1. W2V2CN3 [#65]: LDA cell volume V 148.4 Å³, number of formula units Z 2
2. 1T-SnSe2: r2SCAN+D3(BJ) unit cell volume (Z = 1) 78.90 Å³
3. ordered Hf0.5Ti0.5O2 [#31]: LDA cell volume 217.0 Å³, number of atoms in the cell 12
4. Hf2TaSe2Te4 [#156]: rVV10 unit cell volume (Z = 1) 254.0 Å³
5. Nb5Pt3 [#65]: r2SCAN volume of the unit cell 269.0 Å³, number of atoms in the cell 16
6. InN [#216]: MACE-MPA-0 (machine-learned potential) unit cell volume (Z = 4) 129.7 Å³, volume per atom 16.21 Å³
7. low-cristobalite AlPO4: LDA volume of the conventional unit cell 337.9 Å³, number of formula units Z 4
8. OsS2 [#58]: PBE unit cell volume (6 atoms) 95.52 Å³
9. spinel MgAl2S4: PBE unit cell volume (56 atoms) 1073 Å³
10. KLiNb2O4 [#166]: r2SCAN unit cell volume (hexagonal axes) 266.4 Å³, number of formula units Z 3
11. BaLaNb2O3N3 [#146]: HSE06 cell volume V (hexagonal axes) 408.3 Å³, number of atoms in the cell 30
12. CO2 [#136]: SevenNet-0+D3(BJ) (machine-learned potential) (remark: doubtful: it relaxed to a cell whose proportions differ from the given one's by over 8%) unit-cell volume 86.33 Å³, number of formula units Z 2
13. TeO2 [#26]: PBEsol+D3 unit cell volume (12 atoms) 172.4 Å³, volume per atom 14.37 Å³
14. ScHf2Cu3 [P4/mmm]: HSE06 volume of the conventional unit cell (Z = 1) 103.4 Å³
15. CaCd2ZnO4 [#156]: PBEsol volume of the unit cell 123.4 Å³, number of atoms in the cell 8
16. Al2Si [#194]: r2SCAN volume of the unit cell 93.66 Å³, number of atoms in the cell 6
17. Ba2Mn2O5 [#63]: r2SCAN+U unit cell volume 528.8 Å³, number of atoms in the cell 36, volume per atom 14.69 Å³
18. Hf3Zr3FeSe2 [#157]: PBEsol cell volume 332.1 Å³, number of atoms in the cell 18
19. MoGeSi [#107]: PBE volume of the conventional unit cell 86.68 Å³, number of atoms in the cell 6
20. BaSrF4 [#129]: vdW-DF-cx unit cell volume 215.3 Å³, number of formula units Z 2
21. AlAs7 [#19]: r2SCAN+rVV10 volume of the unit cell 826.2 Å³, number of formula units Z 4
22. Au3In2Sn [#12]: PET-OMAD-S (machine-learned potential) unit cell volume 249.4 Å³, number of formula units Z 2, volume per atom 20.79 Å³
23. HgBeO2 [#4]: r2SCAN+rVV10 unit cell volume 940.8 Å³, number of atoms in the cell 80, volume per atom 11.76 Å³
24. SnGeCSi9 [Cm]: PET-OMAD-S (machine-learned potential) unit cell volume (Z = 2) 463.4 Å³
25. GeS2 [#164]: HSE06+D3 cell volume V 225.0 Å³, number of formula units Z 4, volume per atom 18.75 Å³
26. Ti2NbRu6Al3 [#164]: PBEsol conventional cell volume (Z = 1) 166.9 Å³
27. V4W3Rh [Pmmm]: r2SCAN cell volume (Z = 1) 113.5 Å³
28. Zr2Si2TeSe [#99]: PET-MAD-S 1.6 (machine-learned potential) volume of the unit cell (6 atoms) 127.1 Å³
29. MnIrCuZn [#216]: PBEsol (remark: not the ground state) unit cell volume 208.5 Å³, number of atoms in the cell 16
30. ordered Cd0.375Zn0.625Br2 [#5]: r2SCAN+rVV10 unit cell volume 2895 Å³, number of atoms in the cell 96
31. CdHgSe2 [#115]: Stillinger-Weber (force field) unit cell volume 111.7 Å³, number of formula units Z 1
32. CsYCdTe3 [#160]: r2SCAN cell volume V (hexagonal axes) 692.3 Å³, number of formula units Z 3